First-principles data

According to r2SCAN+rVV10, Sc2In2O (space group #166) has a unit cell volume (hexagonal axes) of 277.8 Å³ and a number of atoms in the cell of 15.